First-principles data

LAK gives the (110) surface of LiAlSe2 in I-42d (10.3 Å film) a surface ionization energy of 6.4 eV.
HSE06 gives wurtzite MgTe(11-20) surface (terminated by MgTe over MgTe, from the bulk band edges) a surface ionization energy of 6.4 eV.
r2SCAN+rVV10 gives the (101) surface of Y2Se2S in Immm (ending in YSe over S, from the bulk band edges) a surface ionization energy of 4.7 eV.
r2SCAN+rVV10 predicts that O7 Se1 Te2(0 1 0) surface in Pmn21 has a surface ionization energy of 8.4 eV.
AM05 gives Al2 As3 In1(0 1 0) surface in Cc (thickness t = 18.5 Å) a surface ionization energy of 5.0 eV.
r2SCAN+U predicts that Er1 Mn2 O5(1 0 0) surface in Pbam (terminated by O over O and Er, from the bulk band edges) (remark: 4f levels left out) has a surface ionization energy of 5.9 eV.
BEEF-vdW predicts that N3 Sc2 Y1(1 0 0) surface in Pmmn (thickness t = 6.5 Å) has a surface ionization energy of 3.4 eV.
r2SCAN gives Ge2 K1 Li1 O5(0 0 1) surface in P21/c a surface ionization energy of 5.2 eV.
HSE06 gives Ag1 O8 S2 Se1(1 0 -1) surface in C2/m (terminated by O over 2 O, from the bulk band edges) a surface ionization energy of 8.0 eV.
r2SCAN+U predicts that the (1 0 0) surface plane of tephroite (Mn2SiO4) has a surface ionization energy of 4.5 eV.
r2SCAN predicts that the (110) surface of HfTi2Ni4Sb4 in I-42m (ending in HfNi2Sb2 over Ni, from the bulk band edges) has a surface ionization energy of 4.7 eV.
r2SCAN+rVV10 predicts that chalcopyrite AgGaTe2(1 0 1) surface (terminated by Te over Ga, from the bulk band edges) has a surface ionization energy of 5.2 eV.
r2SCAN gives alpha-CaH2(1 0 1) surface (terminated by CaH over H, from the bulk band edges) a surface ionization energy of 4.5 eV.
HSE06 predicts that Ni5 O15 Sr6(11-20) surface in R32 (terminated by 2 Sr over SrO2, from the bulk band edges) has a surface ionization energy of 4.1 eV.
r2SCAN gives Fe1 Se4 V2(2 0 -1) surface in Cm (terminated by Se over Se and Fe, from the bulk band edges) a surface ionization energy of 5.5 eV.
HSE06 gives Au1 In5 Te8(1 0 0) surface in C2 (terminated by InTe2 over Te, from the bulk band edges) a surface ionization energy of 4.9 eV.
r2SCAN+rVV10 predicts that rock salt PbPo(1 1 0) surface (terminated by PbPo over PbPo, from the bulk band edges) has a surface ionization energy of 4.6 eV.
r2SCAN predicts that the (331) surface of Nd2Pt2O7 in Fd-3m (ending in O over O and Nd3PtO4, from the bulk band edges) (remark: 4f levels left out) has a surface ionization energy of 5.1 eV.
HSE06 gives Ni4 Sb4 Ti3(1 0 1) surface in I-42m (terminated by Sb over Ni, from the bulk band edges) a surface ionization energy of 4.9 eV.
r2SCAN gives Ag1 Ga1 Mg2 S4(1 1 0) surface in Pmn21 a surface ionization energy of 6.1 eV.
HSE06 gives Ag1 Cu1 Hg1 Se4 Si1(0 0 1) surface in I-4 (terminated by Ag (out of AgCu) over 2 Se, from the bulk band edges) a surface ionization energy of 5.3 eV.
r2SCAN predicts that Ca1 La2 O6 Ti1(1 0 -1) surface in P21/c (terminated by O over O and O, from the bulk band edges) has a surface ionization energy of 5.7 eV.
r2SCAN+rVV10 gives Ba2 Cd1 Mg1 Mo2 O12 Sr2(11-20) surface in R-3 a surface ionization energy of 5.7 eV.
r2SCAN predicts that the (11-1) surface of Sn2OF5 in C2/m (ending in F over F, F, Sn and F, from the bulk band edges) has a surface ionization energy of 9.1 eV.